Computed values

We ran r²SCAN on TaRu3 [P-6m2] and found that its density ρ is 13.73 g/cm3, its ΔE vs. competing phases is 311 meV per atom, its cohesive energy E_c is 6.67 eV/atom and its total density of states (TDOS) at E_F is 0.95 per eV per atom.

We ran r²SCAN on AlO3Y [R-3c] and found that its density ρ is 5.39 g/cm3. When AlO3Y (orthorhombic, Pnma) is measured, the density is 5.35 g/cm³ (single crystal, undoped).

When K2Pb2Te3 [C2/c] is calculated with r²SCAN+rVV10, the density ρ is 5.36 g/cm3, the ΔE vs. competing phases is 19 meV per atom and the cohesive energy E_c is 3.01 eV/atom.

We ran r²SCAN on Ba2CdO3 [C2/c] and found that its density ρ is 6.270 g/cm3, its mean nearest-neighbour distance is 2.311 Å, its a-axis length is 6.127 Å, its lattice parameter b is 11.78 Å, its unit cell dimension c is 12.80 Å and its conventional unit-cell parameter β is 94.17 deg.

We ran r²SCAN on MgOSrTe [P3m1] and found that its density ρ is 4.28 g/cm3 and its cohesive energy E_c is 4.24 eV/atom.

We ran r²SCAN on Ge2N4Si [Imma] and found that its density ρ is 5.81 g/cm3 and its cohesive energy E_c is 4.90 eV/atom.

We ran r²SCAN on Ti2Nb3Co4CuGe5 [R3m] and found that its density ρ is 7.58 g/cm3, its ΔE vs. competing phases is 10 meV per atom and its cohesive energy E_c is 5.23 eV/atom.

We ran r²SCAN+rVV10 on Si34.1Zr2.2O45.9N17.8 glass (remark: a learned potential made the glass) and found that its density ρ is 2.689 g/cm3, its E is 108.745 GPa, its average number of nearest neighbors per cation is 4.045, its average nearest-neighbor bond length is 1.693 Å and its energy of formation is -2.369 eV/atom.

We ran GGA-PBEsol on C49 HfSi2 [Cmcm] and found that its density ρ is 8.19 g/cm3, its ΔE vs. competing phases is -63 meV per atom and its total density of states (TDOS) at E_F is 0.21 per eV per atom. As measured, it has a density of 8 g/cm³.

We ran r²SCAN+U on CoCu16O32Y7 [P1] and found that its density ρ is 6.10 g/cm3 and its ΔE vs. competing phases is 28 meV per atom.

When Hf-La-Si-O glass (cation ratio Hf:La:Si = 58:21:21) is calculated with r²SCAN+rVV10 (remark: a learned potential made the glass), the density ρ is 7.42 g/cm3.

We ran r²SCAN on Pd2Te [P-62m] and found that its density ρ is 10.20 g/cm3, its ΔE vs. competing phases is 126 meV per atom, its cohesive energy E_c is 3.71 eV/atom and its total density of states (TDOS) at E_F is 0.48 per eV per atom.

When SnGeO [C2/m] is calculated with r²SCAN+rVV10, the density ρ is 6.07 g/cm3, the ΔE vs. competing phases is 80 meV per atom, the cohesive energy E_c is 4.36 eV/atom and the total density of states (TDOS) at E_F is 0.04 per eV per atom.

When AlMnTe4 [P2/m] is calculated with r²SCAN+rVV10, the density ρ is 6.12 g/cm3.

When amorphous Sb29As18Te53 is calculated with r²SCAN+rVV10 (remark: a learned potential made the glass), the density ρ is 5.800 g/cm3, the E is 23.774 GPa, the average CN is 2.633, the average nearest-neighbor bond length is 2.807 Å and the energy of formation is 0.041 eV/atom.

When Ta-Hf-Nb-O glass (cation ratio Ta:Hf:Nb = 73:19:8) is calculated with r²SCAN+rVV10 (remark: a learned potential made the glass), the density ρ is 7.55 g/cm3.

When Ta2Te9 [P-1] is calculated with r²SCAN+rVV10, the density ρ is 6.96 g/cm3 and the cohesive energy E_c is 3.81 eV/atom.

We ran r²SCAN on Ti2SiC [P63/mmc] (no spin) and found that its density ρ is 4.39 g/cm3, its cohesive energy E_c is 6.27 eV/atom and its total density of states (TDOS) at E_F is 0.358 per eV per atom.

We ran r²SCAN on SSbSc2 [R-3m] and found that its density ρ is 4.75 g/cm3, its ΔE vs. competing phases is 76 meV per atom, its cohesive energy E_c is 4.93 eV/atom and its total density of states (TDOS) at E_F is 0.47 per eV per atom.

When C15Mn5Y12 [P-62m] is calculated with r²SCAN, the density ρ is 5.23 g/cm3, the ΔE vs. competing phases is -32 meV per atom, the cohesive energy E_c is 6.06 eV/atom and the total density of states (TDOS) at E_F is 0.32 per eV per atom.

We ran r²SCAN+rVV10 on amorphous As38Ge32Te30 (remark: a learned potential made the glass) and found that its density ρ is 5.224 g/cm3, its E is 32.302 GPa, its average CN is 3.033, its average nearest-neighbor bond length is 2.566 Å and its energy of formation is 0.086 eV/atom.

We ran r²SCAN on Ag2HgSnTe4 [Amm2] and found that its density ρ is 6.362 g/cm3 and its mean nearest-neighbour distance is 2.767 Å.

When B-Si-O glass (cation ratio B:Si = 55:45) is calculated with r²SCAN+rVV10 (remark: a learned potential made the glass; the cells have voids), the density ρ is 2.04 g/cm3.

We ran r²SCAN on AlPtY [Pnma] and found that its density ρ is 8.78 g/cm3, its ΔE vs. competing phases is -71 meV per atom, its cohesive energy E_c is 5.71 eV/atom and its total density of states (TDOS) at E_F is 0.48 per eV per atom.